PBEsol predicts that B3 BeSe has a unit-cell volume (8 atoms) of 135.2 Å³ and a volume per atom of 16.90 Å³.